Calculated properties

r2SCAN run on YCu2 (space group Imma) finished: upper limit of the phonon spectrum = 211 cm^-1, average phonon frequency = 132 cm^-1, Debye temp. (from avg. phonon frequency) = 253 K, largest gap in the phonon spectrum = 0 cm^-1, ZPE = 24.5 meV atom⁻¹, cv at 298 K = 0.334 J/g·K [experimental value: Debye temperature = 236 K (polycrystal, calorimetric, heat capacity fit)]
r2SCAN+rVV10 run on CuInHfTe3 (space group Cmcm) (remark: has imaginary modes; may be too low, without LO-TO splitting) finished: upper limit of the phonon spectrum = 185 cm^-1